Task: estimate the r2SCAN result for perovskite lanthanum rhodate.
Answer: energy of formation -2.40 eV per atom

Q: What does r²SCAN+rVV10 give for RbCr3Te5 in C2/m?
A: The energy of formation is -0.63 eV per atom.

Q: What does r²SCAN+rVV10 give for C16H10F2N2 in P21/c?
A: The energy of formation is -0.10 eV per atom.

Q: What does r2SCAN give for NaCe2N3 in Immm?
A: The energy of formation is -1.32 eV per atom.